First-principles data

[r2SCAN] YSc2MgRh4 intermetallic (space group R-3m, #166): plasma frequency ωp = 4.89 eV, rms Fermi velocity ⟨v_F²⟩^(1/2) = 7.32 ×10⁵ m/s, ρ0λ product = 15.9 ×10⁻¹⁶ Ω m², lowest plasma frequency ωp = 4.81 eV, ωp,max = 5.03 eV, ρ × λ (best axis) = 15.0 ×10⁻¹⁶ Ω m²
[r²SCAN+rVV10] Sr2NiGe (space group R3m): plasma frequency ωp = 2.89 eV, rms Fermi velocity ⟨v_F²⟩^(1/2) = 3.40 ×10⁵ m/s, ρ0λ product = 24.3 ×10⁻¹⁶ Ω m², lowest plasma frequency ωp = 1.03 eV, ωp,max = 3.47 eV, ρ × λ (best axis) = 17.5 ×10⁻¹⁶ Ω m²